Compound & Space group & Theory & Stiffness matrix element C11 [GPa] & Stiffness matrix element C12 [GPa] & Stiffness matrix element C44 [GPa] \\
\hline
Mg3MnCo2 & Fd-3m, no. 227 & r²SCAN & 124 & 25.2 & 42.7 \\